First-principles data

compound; symmetry; functional; maximum longitudinal piezoelectric stress coefficient [C m⁻²]; longitudinal d_max [pC/N]; maximum piezoelectric strain constant in shear [pC/N]; hydrostatic piezoelectric strain coefficient (magnitude) [pC/N]; maximum longitudinal piezoelectric voltage coefficient g_33* [mV m/N]; max. coupling kt² [%]
Mn2Na2O3; P4_32_12; r2SCAN+U and HSE06; 0.00; 0.0; 0.4; 0.0; 0.0; 0.0
HfBa5N4F2; Amm2; r²SCAN; 0.77; 19.7; 39.3; 4.1; 125; 4.9